DFT results

monoclinic InRb₂CsBr₂Cl₂ (P2/m) by HSE06 hybrid DFT (remark: doubtful: the cell and its end members may not have kept one structure) → energy of mixing from CsRb2InBr4 and CsRb2InCl4 in the P2/m structure 12.32 meV/atom